First-principles data

| Crystal | Symmetry | System | Method | Remark | Result |
|---|---|---|---|---|---|
| Ti3TaNb | C2/m | (110) surface, 12.8 Å film | HSE06 hybrid DFT | - | density of states within about 0.2 eV of the Fermi level 1.016 states/eV per atom |
| Nb5Ni2 | I4/mmm, no. 139 | in the unit cell of Nb5Pd2 | HSEsol | - | density of states within about 0.2 eV of the Fermi level 0.854 states/eV per atom |
| Y2CrPt3Si4 | P-4m2 | - | r2SCAN meta-GGA | - | density of states within about 0.2 eV of the Fermi level 0.348 states/eV per atom; spin polarisation near the Fermi level -7.97 %; shear modulus (Hill average) 64.45 GPa; Young's modulus (Hill average) 169.5 GPa; elastic constant C11 228.0 GPa; elastic constant C12 97.87 GPa |
| MgRuCoGe | F-43m | (110) surface, 10.4 Å film | r²SCAN+rVV10 | - | density of states within about 0.2 eV of the Fermi level 0.722 states/eV per atom |
| InGaSb2 | R3m, no. 160 | - | DFT-LDA | - | density of states within about 0.2 eV of the Fermi level 0.039 states/eV per atom |
| FePt2Ni | P4/mmm, no. 123 | - | DFT (PBEsol) | - | density of states within about 0.2 eV of the Fermi level 0.890 states/eV per atom; mean Fermi velocity 3.246 10⁵ m/s; spin polarisation near the Fermi level -54.51 %; largest spin moment on one atom 3.167 μB |
| BaVCoP2 | I-4m2, no. 119 | under 3 GPa | WC | - | density of states within about 0.2 eV of the Fermi level 0.880 states/eV per atom; spin polarisation near the Fermi level 37.29 %; largest spin moment on one atom 0.584 μB |
| IrLiIn2 | Fm-3m, no. 225 | - | r2SCAN meta-GGA | - | density of states within about 0.2 eV of the Fermi level 0.348 states/eV per atom; mean Fermi velocity 9.409 10⁵ m/s; Drude plasma energy (mean over directions) 7.071 eV; resistivity times mean free path, ρλ (mean over directions) 9.724 10⁻¹⁶ Ω m² |
| WMoAl2 | Pm, no. 6 | in the unit cell of WMoNi2 | DFT (PBEsol) | - | density of states within about 0.2 eV of the Fermi level 0.443 states/eV per atom; Drude plasma energy (mean over directions) 5.652 eV; resistivity times mean free path, ρλ (mean over directions) 9.660 10⁻¹⁶ Ω m² |
| BaLaAu4 | I-4m2, no. 119 | - | DFT (PBEsol) | - | density of states within about 0.2 eV of the Fermi level 0.542 states/eV per atom; elastic constant C11 78.35 GPa; elastic constant C12 64.39 GPa; elastic constant C13 64.83 GPa; elastic constant C33 129.1 GPa; elastic constant C44 -5.29 GPa |
| Ta3Ag2 | - | (110) film, about 7 Å thick, with Au for the outermost Ag | HSE06 hybrid DFT | doubtful | density of states within about 0.2 eV of the Fermi level 0.513 states/eV per atom |
| MoRu2Ni2 | I4mm, no. 107 | (110) surface, 7.4 Å slab | HISS | - | density of states within about 0.2 eV of the Fermi level 0.747 states/eV per atom |
| CoVS3 | P21/m, no. 11 | (100) surface, 5.8 Å slab | HSE06 hybrid DFT | - | density of states within about 0.2 eV of the Fermi level 0.447 states/eV per atom |
| Ca6In2O | Fm-3m, no. 225 | biaxial ε_∥ = +2%, (110) plane | r2SCAN meta-GGA | - | density of states within about 0.2 eV of the Fermi level 0.990 states/eV per atom; energy relative to the unstrained cell 5.250 meV/atom; mean in-plane stress, positive in tension 1.517 GPa |
| Cu5Sn | C2, no. 5 | - | r²SCAN+SOC | - | density of states within about 0.2 eV of the Fermi level 0.277 states/eV per atom |
| MnFe2Co3 | P4/mmm, no. 123 | +2.4% biaxial strain parallel to (110), zero out-of-plane strain | DFT-LDA | - | density of states within about 0.2 eV of the Fermi level 0.344 states/eV per atom; spin polarisation near the Fermi level 5.58 %; largest spin moment on one atom 3.443 μB |